Simulation summary

Formula & Symmetry & Method & Result \\
\hline
BaGe2O6Sr & Fm-3m & MACE-MPA-0 (machine-learned potential) & unit-cell volume 481.5 Å³; number of formula units Z 4; volume per atom 12.04 Å³ \\
HN13O4Sc18 & P4/mmm & r2SCAN & unit-cell volume 406.1 Å³; number of formula units Z 1 \\
Be2Cd2SeTe3 & Fmm2 & PBEsol & unit-cell volume 838.8 Å³; number of atoms in the cell 32 \\
GeMn2Ni2Si & Pmc2_1 & r2SCAN & unit-cell volume 150.6 Å³; number of atoms in the cell 12 \\